Task: estimate the r2SCAN result for S migration by the vacancy mechanism in SnO (P4/nmm) (tetragonal, on O's site, paired with a vacancy of O, charge +2).
Answer: 2D migration barrier in the (0 0 1) plane 0.79 eV and peak energy of the highest guest-atom jump 0.16 eV

Task: estimate the r2SCAN result for Rb2W2O7 (Pbam).
Answer: computed band-gap energy 2.40 eV

Q: What does r2SCAN+SOC give for p-type carriers in PtAlTaO6 (P42nm)?
A: The thermoelectric power at 900 K and a carrier density of 1e+18 cm⁻³ is 816 μV K⁻¹, the thermoelectric power at 900 K and a carrier density of 1e+19 cm⁻³ is 628 μV K⁻¹, the thermoelectric power at 900 K and a carrier density of 1e+20 cm⁻³ is 429 μV K⁻¹ and the thermoelectric power at 900 K and a carrier density of 1e+21 cm⁻³ is 229 μV K⁻¹.

Task: estimate the GFN1-xTB (tight binding) result for hexagonal-diamond Ge (P63/mmc) (+1.2% biaxial strain in the (11-20) plane).
Answer: lowest Γ-point phonon frequency excluding acoustic modes (imaginary reported as negative) 50.65 cm-1

Task: estimate the HSE06+SOC result for electrons in the conduction band of BiNb3O9 (P21/m).
Answer: thermoelectric power at 600 K and a carrier density of 1e+18 cm⁻³ -700 μV K⁻¹, thermoelectric power at 600 K and a carrier density of 1e+19 cm⁻³ -502 μV K⁻¹, thermoelectric power at 600 K and a carrier density of 1e+20 cm⁻³ -308 μV K⁻¹ and thermoelectric power at 600 K and a carrier density of 1e+21 cm⁻³ -129 μV K⁻¹

Task: estimate the r2SCAN+D3(BJ)-ATM result for C4O2S4 (P21/c) (at 1.5 GPa).
Answer: direction-averaged hole mass mh (harmonic mean) 2.565 m_e

Task: estimate the HSE06 result for LaAuS2 (Pnnm).
Answer: computed minimum vertical gap between the valence and conduction bands 2.36 eV, computed E_gap with SO coupling 2.06 eV and computed smallest direct gap including spin–orbit coupling (SOC) 2.06 eV

Q: What does r2SCAN+U give for Ca2MnV2O8·2H2O (P-1)?
A: The electron DOS effective mass is 5.4 m_e, the electron effective density of states (Nc) at 300 K is 3.2e+20 cm^-3, the energy difference from the first conduction band to the next with the same spin is 0.01 eV, the ΔE from CBM to opposite-spin CBM is 0.08 eV, the effective mass of holes is 5.1 m_e and the density of states effective mass of holes is 3.2 m_e.

Task: estimate the r2SCAN+U result for InMoO4 (Cmmm).
Answer: ∂Eg/∂p 2.2 meV/GPa, computed volume deformation potential of the band gap aV -0.46 eV, computed direct-gap volume deformation potential aV -0.75 eV, fractional change in magnetic moment per fractional change in volume 0.36 and K 205 GPa

Task: estimate the N12 result for CoPt6Sn (P4/mmm) (+2% biaxial strain in the (001) plane, other dimensions held).
Answer: computed band-gap energy 0.00 eV

Task: estimate the HSE06+SOC result for Cu3POSe3 (Cm).
Answer: thermopower S (undoped, T = 600 K) -419 μV K⁻¹ and thermopower S (undoped, T = 900 K) -259 μV K⁻¹

Task: estimate the r2SCAN+rVV10 shifted to the HSE06 gap result for LiSn(NH2)3 (P21/c).
Answer: absorption threshold for vertical transitions at α = 1 μm⁻¹ 3.79 eV, computed optical absorption onset relative to Eg 0.06 eV, absorption threshold for vertical transitions at α = 10 μm⁻¹ 4.03 eV, α_dir(589 nm) 0.00 per μm and η_max of an ideal 0.5 μm thick solar cell (direct transitions only) 0.3 %

Task: estimate the r2SCAN+rVV10 result for NiTiTe2 (Pmna).
Answer: absolute value of the nuclear quadrupole coupling constant of titanium 23.9 MHz and highest zero-field quadrupole resonance frequency of the Ti nuclei 5.10 MHz

Task: estimate the HSE06 result for Ti2S3 (P21/m).
Answer: computed band-gap energy 0.00 eV

Q: What does r2SCAN+SOC give for MnNiIrAl (F-43m)?
A: The orbital magnetic moment of manganese with spins along the a axis is 0.027 μ_B, the orbital magnetic moment of nickel with spins along the a axis is 0.022 μ_B and the orbital magnetic moment of iridium with spins along the a axis is 0.013 μ_B.

Q: What does r2SCAN give for Pb3TeO4I2 (Amm2)?
A: The electron DOS effective mass is 0.51 m_e, the electron effective density of states (Nc) at 300 K is 9.1e+18 cm^-3, the CB1–CB2 separation is 0.22 eV, the effective mass of holes is 1.2 m_e, the density of states effective mass of holes is 4.4 m_e and the 300 K effective density of valence-band states NV is 2.3e+20 cm^-3.

Q: What does PBEsol give for TiNi2Ga (P4/mmm) (+1.6% biaxial strain in the (001) plane)?
A: The D(E) averaged from about 0.2 eV below to about 0.2 eV above EF is 0.836 states/eV per atom, the mean Fermi speed is 2.346 10⁵ m/s, the strain energy is 4.026 meV/atom and the average in-plane stress (tensile positive) is 3.509 GPa.

Q: What does PET-MAD-S 1.6 (machine-learned potential) give for YAu2Si2 (I4/mmm) (+4.5% shear strain between [110] and [001])?
A: The lowest Γ-point phonon frequency excluding acoustic modes (imaginary reported as negative) is 39.33 cm-1.

Q: What does r2SCAN give for LuP3O9 (Cc) (remark: signs depend on the cell's orientation)?
A: The piezoelectric tensor component e11 is -0.10 C m⁻², the piezoelectric tensor component e12 is -0.19 C m⁻², the piezoelectric tensor component e13 is -0.12 C m⁻², the piezoelectric tensor component e15 is -0.02 C m⁻², the piezoelectric tensor component e24 is 0.15 C m⁻² and the piezoelectric tensor component e26 is 0.08 C m⁻².

Task: estimate the PBEsol result for Ba3SrO4 (Pm-3m) (+3% shear strain between [110] and [001]).
Answer: strain energy 2.108 meV/atom and τ_shear 1.134 GPa

Q: What does r2SCAN give for the (100) surface of L10 PtZn (P4/mmm) (ending in half a plane of Pt over Zn)?
A: The mean of the two principal surface stresses (tension positive) is 1.8 N/m.

Task: estimate the r2SCAN shifted to the HSE06 gap result for Cu2Al2TeS3 (C2).
Answer: refractive index n (λ → ∞) 2.51, high-frequency dielectric constant ε∞ 6.29, n at 589 nm 2.67, zero-frequency electronic birefringence Δn(0) 0.023, optical anisotropy Δn (589 nm) 0.034 and absorption threshold for vertical transitions at α = 1 μm⁻¹ 2.58 eV

Task: estimate the r2SCAN result for Eu2Ca4Sn5Pb3 (C2).
Answer: D(E) averaged from about 0.4 eV below to about 0.4 eV above EF 0.791 states/eV per atom, spin polarisation in the vicinity of the Fermi level 47.79 %, maximum site-projected spin moment 6.970 μ_B and energy relative to the composition-weighted average of EuCa2Sn4 and EuCa2Pb4 in their Immm forms 7.228 meV/atom

Q: What does r2SCAN give for Li2Mg2Rh2InGa (P-4m2)?
A: The Rh 4d orbital occupancy per atom is 8.7, the band center ε_4d − EF of occupied Rh states is -2.29 eV, the In 5s orbital occupancy per atom is 1.3, the band center ε_5s − EF of occupied In states is -6.26 eV, the In 5p orbital occupancy per atom is 2.8 and the band center ε_5p − EF of occupied In states is -2.83 eV.